Computed values

trigonal Sr₃Nb₂MoO₉ [P3̄m1, trigonal] | r2SCAN+U | 11 component of the elastic stiffness tensor in Voigt notation 283 GPa | 12 component of the elastic stiffness tensor in Voigt notation 112 GPa | 13 component of the elastic stiffness tensor in Voigt notation 134 GPa | 33 component of the elastic stiffness tensor in Voigt notation 267 GPa | 44 component of the elastic stiffness tensor in Voigt notation 111 GPa | 14 component of the elastic stiffness tensor in Voigt notation -31.4 GPa
orthorhombic CsLaBeSe₃ [Cmcm, orthorhombic] | r2SCAN+rVV10 shifted to the HSE06 gap | direct absorption edge (α = 1 μm⁻¹) 3.29 eV | calculated absorption onset relative to the band gap 0.21 eV | direct absorption edge (α = 10 μm⁻¹) 3.79 eV | α_dir(589 nm) 0.00 per μm | ideal solar cell efficiency for a 0.5 μm thick absorber with direct absorption only 2.2 %